DFT results

CrCs2F5ORb (space group Fmm2, no. 42) by r2SCAN+U => energy above the convex hull 73 meV atom⁻¹, calculated density 4.47 g/cm3
O7RhSbY2 (space group Imma, no. 74), at T = 600 K by DFT (r2SCAN) => lattice thermal conductivity κ_L in the a direction 3.8 W m⁻¹ K⁻¹, lattice thermal conductivity along the b axis 4.4 W m⁻¹ K⁻¹, LTC along the c-axis 4.0 W m⁻¹ K⁻¹
Al4BaCaO8 (space group Imm2, no. 44) by DFT (r2SCAN) (remark: signs depend on the cell's orientation) => piezoelectric constant e15 0.19 C/m2, piezoelectric constant e24 0.05 C/m2, piezoelectric constant e31 -0.05 C/m2, piezoelectric constant e32 0.14 C/m2, piezoelectric constant e33 -1.25 C/m2
N2O3Ti3 (space group Cmcm, no. 63), at T = 300 K by DFT (r2SCAN) => cubic-to-harmonic force ratio in percent at classical thermal displacements 13, percentage share of four-phonon interactions in the scattering of heat-conducting phonons 8, percentage of lattice thermal conductivity from wave-like tunnelling 7
face-centered cubic Au (111) on top of orthorhombic GeS (100) by r2SCAN+rVV10 with HSE06 band edges (remark: this method failed a lab check: a barrier's change between two metals on one substrate) => φ_Bn 1.05 eV, φ_Bp 0.638 eV
Mn3CoRh2As3 (space group Amm2) by DFT (r2SCAN) => fractional change in magnetic moment per fractional change in volume 1.07, bulk modulus 123 GPa
C6H4BrCu2N5 (space group Cc) by r2SCAN+rVV10 => bulk modulus K 35 GPa
Br8CaLi2Np (space group P-1, no. 2) by r2SCAN+U => magnitude of the Np spin magnetic moment with spin-orbit coupling 2.83 Bohr magnetons, spin contribution to the total magnetic moment with SOC 2.88 μB per formula unit
Rb2CaEuP2 (space group P-4m2) by r2SCAN+rVV10 => net magnetization 0.0 μ_B/atom
AgBa4O12Sb3 (space group Im-3m, no. 229) by DFT (r2SCAN) => average Bader volume of Ag 14.8 Å^3, average Bader volume of Ba 22.4 Å^3, average Bader volume of Sb 9.3 Å^3, average Bader volume of O 13.3 Å^3
InVCl4 (space group C2/c) by r2SCAN+SOC => total spin magnetisation (μ₀M_spin) 0.15 T
Au2HPS4 (space group P1, no. 1), using the Ag2HPS4 cell parameters by TASK => computed band gap 2.0 eV
a-LaSiTiOx (La:Si:Ti = 49:45:6) by DFT (r2SCAN) (remark: a learned potential made the glass) => computed bandgap energy with band tails included 4.000 eV
MnO4SnZn (space group P4122, no. 91) by r2SCAN+U => net magnetization 0.0 μ_B/atom
zinc carbodiimide (space group I-42d, no. 122) by Boltzmann equation in r2SCAN+rVV10 => off-diagonal share of the lattice thermal conductivity at 300 K from r2SCAN Boltzmann transport 8.75 %, highest-to-lowest directional ratio of lattice thermal conductivity κ_l at 300 K obtained by solving the BTE with r2SCAN force constants 1.28, r2SCAN BTE phonon thermal conductivity κ_ph in the direction of poorest heat conduction at 300 K 4.87 W m⁻¹ K⁻¹, mean relative spectral width of the phonon modes at 300 K from Boltzmann transport theory at the r²SCAN level 2.66 %, mean κ_lat at T = 300 K obtained by solving the phonon Boltzmann equation with r2SCAN force constants 5.32 W m⁻¹ K⁻¹
MnNiS2 (space group R3m, no. 160) by r2SCAN+rVV10 => net magnetization 0.0 μ_B/atom